We ran r²SCAN0 on InAl₂Y₃N₆ in C2/m and found that its unit-cell volume (24 atoms) is 297.1 Å³.
When MgSr₂H₆ in P3̄m1 is calculated with OFR2, the cell volume is 105.5 Å³ and the number of formula units Z is 1.